Computed values

Q: What does PET-MAD-S 1.6 (machine-learned potential) give for Mo₂GeSi₃ in P4mm, #99?
A: The unit cell volume is 82.23 Å³, the number of formula units Z is 1 and the volume per atom is 13.71 Å³.

Q: What does DFT (PBE) give for LaAu₂Al in Cmcm, #63?
A: The unit cell volume (Z = 4) is 349.0 Å³.

Q: What does r2SCAN meta-GGA give for Ba₃SiO₅ in P4̄3m, #215?
A: The conventional cell volume (9 atoms) is 165.4 Å³.

Q: What does r2SCAN meta-GGA give for Rb2HgSnS4 in I-42m?
A: The unit cell volume is 448.3 Å³ and the number of atoms in the cell is 16.

Task: estimate the r²SCAN+D3 result for Ag₆Mo₁₀O₃₃ in P1̄, #2.
Answer: conventional cell volume 641.4 Å³ and number of atoms in the cell 49

Task: estimate the DFT-LDA result for Cr₃MnSn₂ in P4mm, #99.
Answer: unit cell volume (6 atoms) 80.95 Å³

Q: What does RPBE give for SnZnTe₂ in R3̄m, #166?
A: The conventional cell volume (hexagonal axes) is 348.7 Å³, the number of formula units Z is 3 and the volume per atom is 29.06 Å³.

Task: estimate the r2SCAN meta-GGA result for HfCuZn in P6̄2m, #189.
Answer: conventional cell volume 140.5 Å³ and number of atoms in the cell 9